DFT-r2SCAN run on Sc4Ga2O [P21/m] finished: interband imaginary permittivity ε″ at 3 eV = 9.6, interband imaginary permittivity ε″ at 5 eV = 5.9